Simulation summary

Q: What does PBEsol+DMFT at 600 K give for lithium titanium oxide (Li4Ti9O20) [I4_1/a]?
A: The magnetic-ion contribution to the states at the poorer edge of the DMFT gap (0 if there is no gap or a wide band sets it) is 0.00 %.

Q: What does r2SCAN give for Ti2NCl2 [P-3m1]?
A: The volume per atom is 15.8 Å³/atom.

Task: estimate the r2SCAN+rVV10 result for a VTc(100) (Pm-3m)/Ge(100) (Fd-3m) junction.
Answer: d_min (film–substrate) 2.54 Å and interface dipole potential step ΔV -0.52 eV

Task: estimate the HISS result for CuAgCdSiS2Te2 [C2].
Answer: computed lowest direct band-gap energy E_dir 1.580 eV

Task: estimate the r2SCAN+rVV10 with HSE06 band edges result for S on Cl's site in TlRe3Se4Cl2 [P-1] (site 2i at 0.08 0.92 0.24, in the growth that favours it most).
Answer: midgap formation energy 0.86 eV

Task: estimate the r2SCAN shifted to the HSE06 gap result for europium beryllium oxide (EuBe3O4) [P-62c].
Answer: refractive index n (λ → ∞) 1.86, electronic contribution to the dielectric constant 3.47, RI at 589 nm 1.96, optical birefringence (λ → ∞) 0.035, birefringence (λ = 589 nm) 0.081 and direct-transition absorption onset at α = 1 × 10⁴ cm⁻¹ 2.83 eV

Q: What does PBEsol give for strontium aluminum hafnium oxide (SrAl6HfO12) [C2]?
A: The computed max. energy gap near EF is 3.611 eV and the computed energy of the lowest unoccupied state relative to the highest occupied state is 3.611 eV.

Task: estimate the r2SCAN result for lanthanum tantalum molybdenum nitride (La2TaMoN5) [P2_1].
Answer: La 5d projected DOS at the Fermi level (states/eV per La atom) 0.13, La 4f projected DOS at the Fermi level (states/eV per La atom) 0.021, Ta 5d projected DOS at the Fermi level (states/eV per Ta atom) 0.068, Mo 4d projected DOS at the Fermi level (states/eV per Mo atom) 0.39 and N 2p projected DOS at the Fermi level (states/eV per N atom) 0.044

Q: What does r2SCAN give for MnPt5Cu2 [I4/mmm]?
A: The E_form is -0.33 eV/atom.

Task: estimate the HSE06 result for Lu7Y8CuO16(O2)8 [P1].
Answer: computed band gap 1.68 eV

Task: estimate the r2SCAN result for Ta14WIr [Cmmm].
Answer: Vzz at the W nucleus 25.5 ×10²¹ V/m²

Q: What does r2SCAN give for Ca3Al2Si4 [C2/m]?
A: The opaque-surface solar absorptance α_sol is 52 %, the visible light transmittance of a 10 nm film is 22 %, the width of the energy range where the principal components of Re ε differ in sign is 0.00 eV and the interband ε2 averaged over 800–2500 nm is 12.

Q: What does r2SCAN and r2SCAN+rVV10 give for Sb2TeS2 [C2/m]?
A: The highest LO frequency of the IR-active modes is 321 cm-1.

Q: What does HSE06 give for a germanium-on-calcium antisite in calcium metagermanate perovskite [Pnma] (remark: further charges may be stable)?
A: The (2+/0) transition level above the valence band is 2.37 eV and the (2+/0) transition level below the conduction band is 1.52 eV.

Task: estimate the r2SCAN result for the Sc-Ti-Pd compound ScTiPd2 [Fm-3m].
Answer: ωp 3.72 eV, root-mean-square Fermi velocity 3.17 ×10⁵ m/s and figure of merit ρ0λ 12.1 ×10⁻¹⁶ Ω m²

Q: What does r2SCAN give for zinc chromium titanium sulfide (ZnCrTiS4) [Imma]?
A: The hull distance is 35 meV/atom, the cohesive energy is 4.29 eV/atom and the volumetric mass density is 3.78 g/cm3.

Q: What does r2SCAN+U give for cobalt manganese oxide (CoMn2O3) [P4_2/mmc]?
A: The computed band gap is 1.30 eV.

Q: What does r2SCAN+rVV10 give for the 1L WSe2/Cu(111) interface?
A: The unrelaxed separation energy per unit area is 0.802 J/m2, the vertical separation dz at the interface is 2.55 Å, the contact work function is 4.93 eV and the vacuum level (VL) shift due to the added sheet is -0.810 eV.

Task: estimate the WC result for Ba2MgS2Br2 [I4/mmm] ((100)-plane biaxial strain: -2%).
Answer: computed band gap 2.45 eV

Q: What does r2SCAN give for ZnAlPSe [R3m] (remark: signs depend on the cell's orientation)?
A: The EO coefficient r33 is -1.40 pm/V, the EO coefficient r22 is 1.22 pm/V, the EO coefficient r51 is 0.99 pm/V and the EO coefficient r13 is 0.98 pm/V.

Task: estimate the r2SCAN+rVV10 result for a-Hf–Al–Ta–O (15.4 at.% Hf, 9.7 at.% Al, 8.4 at.% Ta and 66.4 at.% O) (remark: a learned potential made the glass; this method failed its lab check; its conductivities tend to be low).
Answer: thermal conductivity at room temperature from Allen-Feldman theory 0.796 W/m-K and heat diffusivity at room temperature 0.323 mm²/s

Q: What does r2SCAN give for the AgRu2(P2O7)2(001) surface [P-1] (terminated by a half layer of AgRu, with O beneath)?
A: The WF is 5.47 eV.

Task: estimate the r2SCAN result for strontium niobium oxide (Sr4Nb2O9) [P6_3/m].
Answer: effective hole mass parallel to the ab plane 4.0 m0 and m*h,∥c 16 m0

Q: What does r2SCAN give for the crystalline NbTaC2/amorphous HfO2 interface (remark: a learned potential made the glass)?
A: The work function Φ of the detached electrode is 3.629 eV and the unrelaxed interfacial separation energy per unit area is 1.975 J/m2.